{"formula": "orthorhombic Nb2Co3NiSi4", "sg": "C222", "xc": "PBEsol", "enthalpy of mixing ΔH_mix from the I4/mmm end members NbNi2Si2 and NbCo2Si2 [meV per atom]": 8.388, "Poisson's ratio (Voigt–Reuss–Hill average)": 0.294, "speed of sound (longitudinal, polycrystalline) [km/s]": 7.107, "polycrystalline shear wave velocity [km/s]": 3.836, "elastic-constant Debye temperature TD [K]": 548.9}